When a thin film exposing the (100) face of YMnPdSi2 (≈8 Å thick, Mn → Re substitution at the outermost Mn sites) is calculated with PBEsol+DMFT, the Sommerfeld parameter γ is 20.855 mJ/(mol K²).
We ran r²SCAN on Mg5AgIn2Ga2 (space group P4/mbm) and found that its energy above the hull (EAH) is 81 meV/atom, its cohesive energy per atom is 2.28 eV per atom, its total DOS at the Fermi energy is 0.33 per eV per atom, its bare Sommerfeld coefficient is 7.8 mJ/(mol K²) and its calculated density is 4.65 g/cm3.